First-principles data

Q: What does r2SCAN give for PaCuGeO in P4/nmm?
A: The theoretical band gap with spin-orbit coupling is 0.00 eV.

Q: What does r2SCAN give for Sc₄Sb₂AsTe in P2/m?
A: The shear modulus is 46.9 GPa, the Young's modulus is 116 GPa, the Poisson ratio is 0.24, the density is 5.38 g/cm³, the hydrostatic bulk modulus is 74.6 GPa and the universal anisotropy index is 0.65.

Q: What does r2SCAN give for ScNbCo2Bi2 in Pmn21?
A: The field gradient Vzz (Sc) is 0.95 ×10²¹ V/m², the field gradient's asymmetry (Sc) is 0.03, the quadrupole coupling size (Sc) is 5.06 MHz, the highest NQR line (Sc) is 1.08 MHz, the field gradient Vzz (Nb) is -1.18 ×10²¹ V/m² and the field gradient's asymmetry (Nb) is 0.45.

Task: estimate the r2SCAN result for a (100) film of Co₄TiGe₆ (about 9 Å thick (on the ordered crystal's own axes)).
Answer: density of states within about 0.2 eV of the Fermi level 0.408 states/eV per atom, spin polarisation near the Fermi level 8.60 % and largest spin moment on one atom 1.682 μB